Q: What does DFT (r2SCAN) give for Cr2Pt6B (space group #225)?
A: The Cr spin moment magnitude (with SOC) is 3.53 μB and the total spin moment (SOC included) is 7.62 μB per formula unit.